crystal, space group, theory, result
Ag5CrF8, "R-3m, no. 166", PBE+U, "unit cell volume (hexagonal axes, 42 atoms) 725.3 Å³"
W2AlInO8, "Pmmm, no. 47", r²SCAN, unit cell volume 134.8 Å³; number of formula units Z 1
Pd2Pt2SiGe3, "I4mm, no. 107", r²SCAN, conventional cell volume 248.8 Å³; number of formula units Z 2
tetragonal thallium indium diselenide, -, r²SCAN+rVV10, unit-cell volume 445.6 Å³; number of formula units Z 4
Sc2RuZn2, "I4/mmm, no. 139", r²SCAN, unit cell volume (10 atoms) 169.4 Å³
Ba2SrZr3O9, Amm2, GGA-PBE, unit cell volume 448.2 Å³; number of formula units Z 2
BaCoZnAl, "R3m, no. 160", GAM, volume of the conventional unit cell (hexagonal axes) 279.6 Å³; number of formula units Z 3
AgBiP2Se6, "R-3, no. 148", PBE+D3, "unit cell volume (hexagonal axes, Z = 6) 1486 Å³; volume per atom 24.77 Å³"
SrAl2TiO6, P4/mmm, GGA-PBEsol, unit cell volume (Z = 1) 97.78 Å³
tin selenide (SnSe), "P4/nmm, no. 129", rev-vdW-DF2, volume of the conventional unit cell 110.1 Å³; number of atoms in the cell 4
Cs3K2AgSb2, "R-3m, no. 166", HSE, "unit-cell volume (hexagonal axes, Z = 3) 1022 Å³"
PdHf2O5, "P-1, no. 2", r²SCAN, unit cell volume 940.8 Å³; number of formula units Z 10; volume per atom 11.76 Å³
LaAu2Ge2, "I4/mmm, no. 139", PBE0, unit-cell volume 208.9 Å³; number of atoms in the cell 10
Zr2Ru3NiGe3, "Amm2, no. 38", GGA-PBEsol, unit-cell volume (18 atoms) 275.5 Å³
NbOs3, Pm-3m, N12, cell volume (4 atoms) 58.55 Å³
CaMg6Y, "P4/mmm, no. 123", r²SCAN+SOC, conventional cell volume (8 atoms) 209.5 Å³